{"compound": "orthorhombic BaAs2InS4", "space_group": "#23", "method": "HSE06", "calculated band gap [eV]": 0.0}
{"compound": "monoclinic TlCrO4Br", "space_group": "#12", "method": "r2SCAN", "field gradient Vzz (Tl) [×10²¹ V/m²]": -6.36, "field gradient's asymmetry (Tl)": 0.32, "field gradient Vzz (Cr) [×10²¹ V/m²]": 0.53, "field gradient's asymmetry (Cr)": 0.24, "quadrupole coupling size (Cr) [MHz]": 1.92, "highest NQR line (Cr) [MHz]": 0.970}
{"compound": "TbWO4Br", "space_group": "P-1", "method": "r2SCAN", "formation energy [eV/atom]": -2.8}
{"compound": "orthorhombic Zn2TaN3", "space_group": "#36", "system": "antisite Ta on the Zn sublattice (TaZn), reservoirs: phases into which the host would decompose", "method": "r2SCAN with HSE06 band edges", "formation energy with Fermi level in mid gap [eV]": 1.54}